Computed values

At the r²SCAN level, anti-PbCl2-type rubidium telluride shows a formation energy of -1.2 eV/atom.
According to r²SCAN, CIrLa₂Pt (P4/mmm) has a formation energy of -0.8 eV/atom.